DFT results

La2PdAl3 (R-3m)
functional: DFT (r2SCAN)
E_f: -0.67 eV atom⁻¹

Sr2In6Sn (P-3m1)
functional: DFT (PBEsol)
E_f: -0.35 eV atom⁻¹

Y4GaSbS9 (Aea2)
functional: DFT (r2SCAN)
E_f: -1.80 eV atom⁻¹

CsAgF4 (caesium tetrafluoroargentate(III)) (Cmc21)
functional: r2SCAN+rVV10
E_f: -1.92 eV atom⁻¹

W4Mn3 (R-3m)
functional: DFT (PBEsol)
E_f: 0.14 eV atom⁻¹

MgTl2HfTe4 (P42/mcm)
functional: DFT (PBEsol)
E_f: -0.45 eV atom⁻¹

Ni6GaAs (P4/mmm)
functional: DFT (r2SCAN)
E_f: -0.22 eV atom⁻¹

Tl2SnO3 (Pnma)
functional: DFT (r2SCAN)
E_f: -1.29 eV atom⁻¹

CrZr2AsSe4 (C2/m)
functional: r2SCAN+rVV10
E_f: -1.23 eV atom⁻¹

Fe8Co7Ni (Pm-3m)
functional: DFT (r2SCAN)
E_f: -0.19 eV atom⁻¹

Na2UF8 (I4/mmm)
functional: DFT (r2SCAN)
E_f: -3.35 eV atom⁻¹

CsVF3 (Pm-3m)
functional: DFT (PBEsol)
E_f: -2.56 eV atom⁻¹

Ti4MoCo3 (P4/mmm)
functional: PET-OMat-S (machine-learned potential)
E_f: -0.32 eV atom⁻¹

Sm2Ga2Se (R-3m)
functional: DFT (r2SCAN)
E_f: -1.38 eV atom⁻¹

ZrVBi (I4/mmm)
functional: r2SCAN+D3(BJ)-ATM
E_f: -0.21 eV atom⁻¹

In2PdClBr3 (Amm2)
functional: BLYP
E_f: -0.83 eV atom⁻¹

RbScAl4CTeSe5 (Cm)
functional: DFT (r2SCAN)
E_f: -1.08 eV atom⁻¹

Mo2Pd3Pt (Pmm2)
functional: DFT (r2SCAN)
E_f: -0.17 eV atom⁻¹

full-Heusler FeCo2In
functional: SevenNet-0 (machine-learned potential)
E_f: 0.04 eV atom⁻¹

C6H17Ag2N3O5S2 (P21)
functional: r2SCAN+rVV10
E_f: -0.49 eV atom⁻¹

Sc2MnNi3 (P63/mmc)
functional: DFT-LDA
remark: doubtful: it includes the strain energy of another functional's geometry
E_f: -0.41 eV atom⁻¹

NaTl-type NaIn
functional: DFT (r2SCAN)
E_f: -0.26 eV atom⁻¹

CaAlSiH (P3m1)
functional: r2SCAN+rVV10
E_f: -0.48 eV atom⁻¹

Ni3Ge2S2 (R-3m)
functional: DFT (r2SCAN)
E_f: -0.25 eV atom⁻¹